ZnSeO3·H2O (P21/c), electrons; HSE06 + spin-orbit coupling; largest ratio of power factor to scattering time at 300 K: 12 ×10¹⁰ W/(m K² s); largest ratio of power factor to scattering time at 600 K: 17 ×10¹⁰ W/(m K² s); largest ratio of power factor to scattering time at 900 K: 18 ×10¹⁰ W/(m K² s)
Au2 Mg1 Si1 Sr1 (No. 119); r²SCAN; G-modulus: 23.7 GPa; Young's modulus (Y): 64.4 GPa; Poisson's ratio (μ): 0.36; crystal density: 8.19 g/cc; modulus of hydrostatic compression: 74.8 GPa; universal anisotropic index: 0.44
NiPS3 (C2/m); r2SCAN+rVV10; second-order elastic constant C11: 156 GPa; second-order elastic constant C12: 38.6 GPa; second-order elastic constant C13: 7.0 GPa; second-order elastic constant C22: 156 GPa; second-order elastic constant C23: 7.5 GPa; second-order elastic constant C33: 37.7 GPa
As1 Hf3 P2 (No. 194); r²SCAN; Hf 5d projected DOS at the Fermi level (states/eV per Hf atom): 0.61; As 4s projected DOS at the Fermi level (states/eV per As atom): 0.008; As 4p projected DOS at the Fermi level (states/eV per As atom): 0.11; P 3p projected DOS at the Fermi level (states/eV per P atom): 0.13
LuCuSi (P63/mmc); HSE; calculated band gap Eg: 0.0 eV
Ag1 F6 Ni1 Ru1 (No. 163); r2SCAN+U; basal-plane hole effective mass: 11 m_e; mh* along c: 11 m_e
B4 Ga1 P4 Sb1 (No. 82); GGA-PBEsol; electron effective mass m*: 0.31 m_e
F6 Ti1 Y1 (No. 71); r2SCAN+U shifted to the HSE06 gap; absorption threshold for vertical transitions at α = 1 μm⁻¹: 3.34 eV; calculated onset–gap separation (E_onset − E_gap): 0.25 eV; absorption threshold for vertical transitions at α = 10 μm⁻¹: 6.16 eV; α_dir(589 nm): 0.00 per μm; ideal solar cell efficiency η (thickness L = 0.5 μm, direct absorption): 0.5 %
Au3 In2 (No. 70); GGA-PBEsol (remark: doubtful: it relaxed to a cell whose proportions differ from the given one's by over 8%); ΔHf: -0.1 eV atom⁻¹
Mn1 Ni1 Sn1 (No. 63); Meep, on r2SCAN; contrast of the reticle's dense line/space pattern: 93.4 %; mask ΔBF between two pitches: 8.1 nm
Ge3 Ni2 Sc1 (No. 69), cobalt-for-nickel substitution (5-fold site), on 1 of 8 sublattice sites; BEEF-vdW (remark: doubtful: it includes the strain energy of another functional's geometry); substitution energy: 0.2 eV
orthorhombic Y2TiO5, chlorine-for-oxygen substitution, direct coordinates 0.49 0.25 0.11, Wyckoff symbol 4c; r2SCAN with HSE06 band edges (remark: further charges may be stable); free-to-bound emission linewidth at 300 K (hole capture in charge state 0): 0.67 eV
F5 Hf1 Na1 O1 Rb2 (No. 107); r²SCAN; cell volume per atom: 16 Å³/atom
F3 In1 (No. 167), fluorine interstitial; r2SCAN with HSE06 band edges; full width at half maximum of the emission band at 300 K for electron capture at charge 0: 0.97 eV
ordered HfGe0.5Si0.5O4 (No. 119), silver at an interstitial site; r2SCAN, against HSE06's band edges; defect donor level below the conduction band edge: 2.17 eV; depth ΔE of the deepest defect level from the closer of Ec and Ev: 2.17 eV; acceptor ionization energy: 4.70 eV
Ga2 Sc8 Sn1 (No. 12); r²SCAN; magnetic moment on the gallium atom: -0.03 μB; magnetic moment on the tin atom: -0.06 μB
EuVO4 (I41/amd); GGA-PBE; ΔHf: -2.7 eV atom⁻¹
Al5 Co6 Ge1(010) (No. 65), film 6.0 angstroms in thickness; PBEsol+DMFT; calculated band gap Eg: 0.0 eV
Al1 Bi1 Ni2 Zr2 (No. 122); r²SCAN; cell volume per atom: 19 Å³/atom
Ga1 In6 N7 (No. 146); PET-OMat-S (machine-learned potential); ΔHf: 0.0 eV atom⁻¹
Ca2 La1 O6 Ta1 (No. 12); r²SCAN; energy above the hull (EAH): 107 meV per atom; cohesive energy: 6.65 eV atom⁻¹; crystal density: 5.76 g/cc; spin-orbit-corrected formation energy per atom: -3.338 eV atom⁻¹
Zr5CuBi3 (P63/mcm), (11-20) surface, ending in Bi over Zr, 2 Bi, 2 Zr and Zr4Cu2; r²SCAN; perpendicular relaxation of the outermost bismuth atoms away from the slab's central plane: -0.45 Å
Ni2 O7 Tl1 Y1 (No. 74); r2SCAN+U; cell volume per atom: 11 Å³/atom
Ba2ZrS4 (Pnma); r2SCAN+rVV10; electron DOS effective mass: 0.59 m_e; effective density of states in the conduction band at 300 K: 1.1e+19 per cm³; CB1–CB2 separation: 0.37 eV; effective mass of a hole (m*h): 1.4 m_e; DOS effective mass m*_DOS (holes): 2.3 m_e; NV (300 K): 8.7e+19 per cm³
Fe8 Mo3 Nb1 (No. 156); r²SCAN; magnetic moment on the niobium atom: -0.23 μB
Nb3 P2 (No. 62); r²SCAN; L* value: 78; CIE 1976 a* coordinate: 1; yellowness (b*): 2; C*ab: 2
CrPb4 (Im-3m); HSE (remark: not the ground state); ΔHf: 0.2 eV atom⁻¹
C4 Nb1 Ta2 Ti1 (No. 10); r²SCAN; ΔHf: -0.8 eV atom⁻¹
As1 Ca1 Pt1 (No. 109); r²SCAN; G-modulus: 34.0 GPa; Young's modulus (Y): 91.2 GPa; Poisson's ratio (μ): 0.34; crystal density: 8.07 g/cc; modulus of hydrostatic compression: 90.4 GPa; universal anisotropic index: 0.23
Nb5 Si3 (No. 69), bismuth-for-niobium substitution (4-fold site), on 1 of 20 sublattice sites; r²SCAN; a: 9.389 Å; unit-cell parameter b: 9.391 Å; length of lattice vector c: 11.86 Å; mean dopant–neighbour distance over the 4 closest atoms: 2.706 Å; relative change in mean atomic volume: 1.524 %
gamma-Ba4Ta2O9 (No. 176), molybdenum-for-tantalum substitution, in the growth regime where the defect forms most readily; r2SCAN with HSE06 band edges; defect formation energy E^f for a mid-gap Fermi level: -0.37 eV
Li1 Na1 S3 Ti1 (No. 11); r²SCAN; calculated band gap Eg: 1.0 eV